Computed values

Compound	Symmetry	Functional	Remark	Total-energy difference E − E_C2/c [meV/atom]
AsS	P6₃mc, hexagonal	PBEsol+D3	doubtful: it includes the strain energy of another functional's geometry	463.3